Computed values

| Compound | Symmetry | Functional | Result |
|---|---|---|---|
| strontium hafnium vanadium oxide (SrHfV2O8) | No. 164 | TM | unit cell volume 185.9 Å³; number of atoms in the cell 12 |
| LiCdPTe4 | I-4 | LDA | unit cell volume 429.1 Å³; number of atoms in the cell 14 |
| barium zinc oxide (Ba2ZnO3) | No. 164 | SevenNet-0+D3(BJ) (machine-learned potential) | unit-cell volume (6 atoms) 101.7 Å³; volume per atom 16.95 Å³ |
| manganese tantalum carbide (MnTaC2) | No. 38 | GGA-PBEsol | conventional cell volume (Z = 2) 73.95 Å³; volume per atom 9.244 Å³ |
| Sr(OH)Br | C2/m | r²SCAN | volume of the conventional unit cell 332.3 Å³; number of formula units Z 4 |
| Zr4IrCu intermetallic | No. 65 | HSE | unit cell volume (12 atoms) 231.0 Å³ |
| Na4Sn intermetallic | No. 87 | r²SCAN | unit cell volume (Z = 2) 288.8 Å³ |
| V2TaNbO8 | C222 | r²SCAN | unit cell volume (24 atoms) 292.3 Å³ |
| Ag2TeSeS | No. 8 | PET-OMat-S (machine-learned potential) | conventional cell volume 530.6 Å³; number of formula units Z 4; volume per atom 26.53 Å³ |
| zirconium carbide (ZrC) | No. 186 | GGA-PBE | cell volume V 122.6 Å³; number of atoms in the cell 8 |
| Hf2Zr2CN3 | No. 99 | PET-OMat-S (machine-learned potential) | conventional cell volume 97.14 Å³; number of atoms in the cell 8 |
| TlGaCl2Br2 | No. 12 | rev-vdW-DF2 | cell volume V 325.0 Å³; number of atoms in the cell 12 |
| tantalum molybdenum rhenium sulfide (TaMo2ReS8) | No. 25 | rev-vdW-DF2 | unit cell volume (Z = 1) 214.0 Å³ |
| Ta5W2 intermetallic | No. 12 | MACE-MPA-0 (machine-learned potential) | cell volume 245.5 Å³; number of atoms in the cell 14 |
| Bi6Te2S | No. 164 | r2SCAN+rVV10 | unit cell volume (Z = 1) 300.2 Å³; volume per atom 33.36 Å³ |
| CSi7 | No. 12 | GGA-PBEsol | volume of the unit cell 296.4 Å³; number of atoms in the cell 16 |